Computed values

Calculations on nitrogen incorporated on the oxygen sublattice in O1 P1 Y1 Zn1 (R3̄m) with r2SCAN with HSE06 band edges yield a (0/-1) level relative to the valence band maximum of 0.02 eV and a (0/-1) level's depth below the conduction band minimum of 2.02 eV.